DFT results

Crystal & Symmetry & Case & Functional & Remark & Result \\
\hline
cubic CdS(110) deposited on tetragonal AlGaAs2(100) [zincblende (110)] & - & - & r2SCAN+rVV10 & - & work of separation 1.71 J/m²; shortest distance across 2.30 Å; interface dipole -0.09 eV \\
LuBiC3N6 & R3, rhombohedral & - & HLE16 & doubtful & hole mass (harmonic mean over directions) 2.505 m_e \\
Zr6Sn2O & P-3m1, trigonal & - & MACE-MPA-0 (machine-learned potential) & - & lowest optical phonon at the zone centre (negative if imaginary) 74.67 cm⁻¹ \\
struvite-type TlMgPO4·6H2O & - & - & r2SCAN+rVV10 & - & hole mass (along c) 8.3 m_e; hole mass (along a) 11 m_e; hole mass (along b) 42 m_e \\
Sr2VWO6 & C2/m, monoclinic & - & DFT-HSE06 & - & electronic permittivity 7.71; refractive index 2.78; birefringence 1.143; reflectance below the gap 0.221; electronic polarisability 20.3 Å³ per formula unit \\
BaPdSiGe2 & Fmm2, orthorhombic & - & BEEF-vdW & - & computed band gap 0.00 eV \\
NiAu2Zn3 & P4/mmm, tetragonal & - & SevenNet-0 (machine-learned potential) & doubtful: it relaxed to a cell whose proportions differ from the given one's by over 8% & lowest optical phonon at the zone centre (negative if imaginary) 27.03 cm⁻¹ \\
amorphous tantalum-oxygen (28.6 at.% Ta and 71.4 at.% O) & - & interstitial iron, mean across sites & DFT-HSE06 & this method failed its lab check; a learned potential made the glass; the carrier often lies away from the defect & transition level above valence band (+4/+3) 0.77 eV; transition level below conduction band (+4/+3) 4.12 eV \\